Simulation summary

MnPSe₃ (C2/m, no. 12), at 300 kelvin by r2SCAN+rVV10 → lattice thermal conductivity along the a axis within a single 100 nm grain 3.1 W m⁻¹ K⁻¹, intragranular κ_lat along the b axis (grain size 100 nm) 3.0 W m⁻¹ K⁻¹, c-axis lattice thermal conductivity of a single 100 nm grain 0.87 W m⁻¹ K⁻¹
Ag₂HfS₂Se (C2/m, no. 12), ε = +2% along [010], all other strain components zero by hybrid DFT (HSE06) → theoretical direct gap E_g,dir 2.112 eV, E_strain 2.586 meV atom⁻¹, uniaxial stress (tension positive) 1.627 GPa
MoRh₇ (Fm3̄m, no. 225) by DFT (r2SCAN) → ε_2^inter(3 eV) 19, ε_2^inter(5 eV) 4.9
Ba₂GaSe₄ (P2₁/c, no. 14) by DFT (r2SCAN) → energy of cohesion 4.12 eV per atom
α-UO₃ (P3̄m1, no. 164) by r2SCAN+rVV10 → mass density 9.37 g/cm³, formation energy ΔE_cp relative to the most competing phases 39 meV atom⁻¹, cohesive energy of the solid 6.84 eV per atom; vs experiment: density = 8.3 g/cm³ (α, hexagonal)
CaMgZnGa2 (I-4m2) by DFT (r2SCAN) (remark: metallic, and in good metals electrons carry most of the heat) → B/G 1.96, longitudinal sound velocity 4.61 km/s, shear wave velocity 2.54 km/s, Debye-averaged speed of sound 2.83 km/s, θ_Debye 308 K, minimum lattice thermal conductivity 0.72 W m⁻¹ K⁻¹
Na₂TlUCl₆ (R3, no. 146) by hybrid DFT (HSE06) → theoretical band gap 3.13 eV
FrKPo₄ (P4/mmm, no. 123) by r2SCAN+rVV10 → ε_2^inter(0.5 eV) 2.1, ε_2^inter(0.75 eV) 0.54, ε_2^inter(1 eV) 0.27, ε_2^inter(1.25 eV) 0.18, ε_2^inter(1.5 eV) 0.14, ε_2^inter(2 eV) 0.12
Li₂GeF₆ (P4₂/mnm, no. 136), Li self-interstitial (Liᵢ), in the growth limit that most favours this defect by r2SCAN with HSE06 band edges (remark: further charges may be stable) → formation energy ΔE_f with the Fermi level at the center of the bandgap -0.20 eV
CdAu₂F₈ (P4/mcc, no. 124) by DFT (r2SCAN) → mean onsite force constant of the cadmium atoms 138 N/m, mean onsite force constant of the gold atoms 568 N/m, mean onsite force constant of the fluorine atoms 149 N/m
Ba₄ZnAl₃ (Pmm2, no. 25) by DFT (r2SCAN) → d ln M/d ln V 2.75, B 22.9 GPa
YMnGeO₅ (P1̄, no. 2), at 300 kelvin by r2SCAN+U → frequency at which the normalised accumulated lattice thermal conductivity for 100 nm crystallites reaches 50% 88 cm-1, frequency at which the normalised accumulated lattice thermal conductivity for 100 nm crystallites reaches 90% 333 cm-1
TaAgPtNi (I4̄m2, no. 119) by hybrid DFT (HSE06) → theoretical band gap 0.00 eV
In₆IrO₁₂ (R3̄, no. 148) by DFT (r2SCAN) → average electron effective mass 11.00 mₑ
CuFeAlO₄ (P4₁22, no. 91), at 300 kelvin by r2SCAN+U → frequency at which the normalised accumulated lattice thermal conductivity for 100 nm crystallites reaches 50% 73 cm-1, frequency at which the normalised accumulated lattice thermal conductivity for 100 nm crystallites reaches 90% 259 cm-1
Al3B2P5 (R3m) by DFT (r2SCAN) → directionally averaged hole effective mass (harmonic mean) 0.348 mₑ
Co21Ge1.5W0.5B6 (Fm-3m), random alloy by DFT (r2SCAN) → formation energy per atom -0.11 eV per atom
MnNi₃S₄ (P4̄3m, no. 215), (110) plane strained biaxially by -2.25% by DFT-PBEsol → density of states N(E) averaged over approximately E_F ± 0.2 eV 0.552 states/eV per atom, E_strain 6.519 meV atom⁻¹, average in-plane stress (tensile positive) -2.838 GPa
SrInMoF₆ (P3̄1c, no. 163) by r2SCAN+U → V/N 18.6 Å³ per atom
Ca₃Rh₄Sn₂ (C2/m, no. 12) by DFT (r2SCAN) → theoretical band gap 0.00 eV
RaHfAs₂ (R3̄m, no. 166) by r2SCAN+rVV10 → nearest-neighbour Hf–As distance 2.77 angstrom, nearest-neighbour Ra–As distance 3.32 angstrom
WMoIrCo (Pmmm, no. 47), (001) plane strained biaxially by +2.4% by DFT (LDA) → lowest zone-centre optic mode frequency (negative when imaginary) 117.5 cm-1
InGa₂CrSe₆ (C2/c, no. 15) by DFT (r2SCAN) → abs(C_Q) for Ga 13.5 MHz, maximum gallium nuclear quadrupole resonance (NQR) frequency 7.55 MHz, main component V_zz of the EFG tensor at Cr -0.71 ×10²¹ V/m², η_Q(Cr) 0.17, abs(C_Q) for Cr 2.59 MHz, maximum chromium nuclear quadrupole resonance (NQR) frequency 1.30 MHz
BaTmPuO6 (P-31c) by DFT (r2SCAN) (remark: 4f levels left out) → E above hull 65 meV atom⁻¹, mass density 6.88 g/cm³, M_tot (excl. 4f) 1 μB per formula unit